Computed values

1. AgInTeS [I2_12_12_1]: r2SCAN+rVV10 band centre from the valence band top (filled shells, Te 5s) -10.92 eV, electrons per atom (filled shells, Te 5p) 4.5, band centre from the valence band top (filled shells, Te 5p) -2.32 eV, electrons per atom (filled shells, S 3p) 4.8, band centre from the valence band top (filled shells, S 3p) -3.13 eV
2. Pd5Al2Ge [Pbam]: DFT (r2SCAN) absorption of a small sphere in water (400 to 700 nm) 22 μm²/μm³, absorption of a small sphere in water (700 to 1350 nm) 6.1 μm²/μm³
3. MoAlB MAB phase, (010) face: the study of adsorption in HSE06+D4 (starting from r2SCAN's structures) adsorption energy of H by HSE06+D4 -0.76 eV, adsorption energy of S by HSE06+D4 -2.53 eV, adsorption energy of H less that of S by HSE06+D4 1.77 eV
4. In2Sn7 [P-31m]: DFT (r2SCAN) states at the Fermi level 0.48 per eV per atom
5. FePSe4 [C2/m]: DFT (LDA) density of states within about 0.2 eV of the Fermi level 0.529 states/eV per atom, spin polarisation near the Fermi level -86.59 %, largest spin moment on one atom 0.999 μB
6. BiMgMnO6 [P-1]: DFT (r2SCAN) mean phonon frequency 362 cm-1, Debye temperature of the mean phonon frequency 695 K, widest phonon gap 0 cm-1, zero point energy 67.3 meV/atom, isochoric specific heat at 298 K 0.445 J/(g K)
7. K2PdAs2 [Cmcm], p-type conduction: HSE06 with spin–orbit coupling Seebeck coefficient at 300 K (doping 1e+18 per cm³) 675 μV/K, Seebeck coefficient at 300 K (doping 1e+19 per cm³) 477 μV/K, Seebeck coefficient at 300 K (doping 1e+20 per cm³) 280 μV/K, Seebeck coefficient at 300 K (doping 1e+21 per cm³) 91 μV/K
8. VIr2Zn [P4/mmm], at 2 GPa: DFT (r2SCAN) lowest optical phonon at the zone centre (negative if imaginary) 87.62 cm⁻¹
9. BiCdI [P2_1/m]: r2SCAN+rVV10 field gradient Vzz (Bi) -19.1 ×10²¹ V/m², field gradient's asymmetry (Bi) 0.88, quadrupole coupling size (Bi) 195 MHz, highest NQR line (Bi) 30.3 MHz, field gradient Vzz (Cd) -13.2 ×10²¹ V/m², field gradient's asymmetry (Cd) 0.05
10. KAlSnS4 [I-4]: r2SCAN+rVV10 volume 27.4 Å³/atom
11. C26H26O2N10S14 [P-1]: r2SCAN+D4 bulk modulus 12 GPa
12. K2MnZr3S8 [R3m]: r2SCAN+rVV10 energy above hull 21 meV/atom, cohesive energy 5.10 eV/atom, density 2.95 g/cm³
13. CaAg3 [P6_3/mmc]: DFT (r2SCAN) energy of formation -0.17 eV/atom
14. Zr3WRe5 [Cmcm], (310) face: DFT (r2SCAN) surface energy 2.85 J/m2
15. BaAgIn2 [R3m]: DFT (r2SCAN) colour CIELAB (L*) 73, colour CIELAB (a*) 6, colour CIELAB (b*) -3, colour CIELAB (C*) 7
16. Ni3InSi2 [P6/mmm]: DFT (LDA) volume 13.3 Å³/atom
17. D022 NbAl3: DFT (r2SCAN) bulk modulus 136 GPa
18. Ti4NbFe [C2/m]: DFT (r2SCAN) energy of formation 0.01 eV/atom
19. GdSeI [Pmmn]: DFT (r2SCAN) volume 38.6 Å³/atom
20. Ag2Zn4Al [R-3m]: DFT (r2SCAN) width of hyperbolic range 0.00 eV, mean interband ε2 from 800 to 2500 nm 93
21. LaOTe2 [Cmcm]: r2SCAN+rVV10 net moment 0.00 μB/atom
22. Gd2MoO6 [C2/c]: hybrid DFT (HSE06) (remark: without spin-orbit coupling) least vertical distance from the electrons' band to the next, near its edge, in HSE06, up to 5 eV 0.00 eV
23. Ca2YAgSe4 [P2/m]: r2SCAN+rVV10 shear modulus 31.0 GPa, Young's modulus 79.5 GPa, Poisson ratio 0.28, density 4.97 g/cm³, hydrostatic bulk modulus 60.8 GPa, universal anisotropy index 0.34
24. KTlSn2Br6 [R3]: r2SCAN+rVV10 field gradient Vzz (K) 1.10 ×10²¹ V/m², field gradient's asymmetry (K) 0.00, quadrupole coupling size (K) 1.61 MHz, highest NQR line (K) 0.803 MHz, field gradient Vzz (Tl) 3.69 ×10²¹ V/m², field gradient's asymmetry (Tl) 0.00
25. Tl2CuCdCl6 [I4/m]: r2SCAN+U+rVV10 energy above hull 30 meV/atom, density 5.33 g/cm³, formation energy with spin-orbit coupling -1.054 eV/atom
26. Cu2HgGeTeS3 [Cm]: Boltzmann equation in r2SCAN share of the lattice thermal conductivity that is tunnelling between modes in r2SCAN at 300 K 7.20 %, ratio of the best direction's lattice thermal conductivity to the worst's at 300 K by the Boltzmann equation in r2SCAN 1.32, lattice thermal conductivity in its worst direction at 300 K by the Boltzmann equation in r2SCAN 1.09 W/(m K), mean width of the phonons, as a share of their frequency, in r2SCAN at 300 K 4.1 %, mean lattice thermal conductivity at 300 K by the Boltzmann equation in r2SCAN 1.33 W/(m K)
27. UH2I2Cl2 [C2/m]: r2SCAN+rVV10 electrons per atom (filled shells, U 6d) 2.2, electrons per atom (filled shells, U 5f) 2.9, band centre from the valence band top (filled shells, U 5f) -0.86 eV, electrons per atom (filled shells, H 1s) 1.0, band centre from the valence band top (filled shells, H 1s) -5.04 eV, electrons per atom (filled shells, I 5p) 5.1
28. Hf2Ti3Fe8Sb3 [Pm-3m]: DFT (r2SCAN) density 9.45 g/cm³, energy above competing phases 192 meV/atom, cohesive energy 4.60 eV/atom, states at Fermi level 0.47 per eV per atom
29. Pd9Te4 [P21/c]: DFT (r2SCAN) elastic constant (C11) 142 GPa, elastic constant (C12) 80.2 GPa, elastic constant (C13) 88.4 GPa, elastic constant (C22) 159 GPa, elastic constant (C23) 88.8 GPa, elastic constant (C33) 168 GPa
30. cubic ZrO2 [Fm-3m]: RPBE TO phonon at Γ 197 cm⁻¹; vs measured: zone-centre TO phonon = 354 cm⁻¹ (fluorite)
31. Ca2LaAu2 [P4/mbm]: DFT (r2SCAN) shear modulus 18.3 GPa, Young's modulus 48.9 GPa, Poisson ratio 0.33, density 7.28 g/cm³, hydrostatic bulk modulus 47.5 GPa, universal anisotropy index 0.39
32. HoZn3P3 [P6_3/mmc]: DFT (r2SCAN) volume 19.2 Å³/atom